Computed values

Q: What does r2SCAN+SOC give for C6H5BKN3 [P-1]?
A: The valence spin splitting is 0.00 meV, the valence spin splitting coefficient α is 0.00 eV Å, the conduction spin splitting is 0.00 meV and the conduction spin splitting coefficient α is 0.00 eV Å.

Q: What does HSE06+SOC give for conduction-band electrons in MgCd₂S₃ (magnesium cadmium sulfide) [Cmc2₁]?
A: The Seebeck coefficient at 600 K (doping 1e+18 per cm³) is -391 μV/K, the Seebeck coefficient at 600 K (doping 1e+19 per cm³) is -202 μV/K and the Seebeck coefficient at 600 K (doping 1e+20 per cm³) is -66 μV/K.

Q: What does r²SCAN give for ZnSbF5 [C2/c]?
A: The electrons per atom (filled shells, F 2p) is 5.7 and the band centre from the valence band top (filled shells, F 2p) is -3.45 eV.

Task: estimate the r²SCAN result for the Ni-Pd-Au compound NiPd₆Au₂ [C2/m].
Answer: resistivity times mean free path along worst axis 16.3 ×10⁻¹⁶ Ω m² and spin polarisation of current 48 %

Task: estimate the r²SCAN result for the (110) surface plane of V-Pd compound VPd [P4/mmm] (5.6 Å thick layer).
Answer: work function 4.52 eV

Q: What does r2SCAN+U give for Be3Mn4Si3O12Te [P-43n]?
A: The electron effective mass is 0.42 m_e.

Task: estimate the r²SCAN result for the Pd-In-Sn compound Pd₅InSn [P4/mmm].
Answer: reflectance (450 nm) 58 %, reflectance (550 nm) 65 %, reflectance (633 nm) 69 % and reflectance (650 nm) 69 %

Task: estimate the r2SCAN+rVV10 result for Si-La-Al-O-N glass (cation ratio Si:La:Al = 67:19:14, N/(N+O) = 0.3) (remark: a learned potential made the glass; this method failed its lab check; its conductivities tend to be low).
Answer: Allen-Feldman thermal conductivity at 300 K 0.861 W/(m K) and thermal diffusivity at 300 K 0.426 mm²/s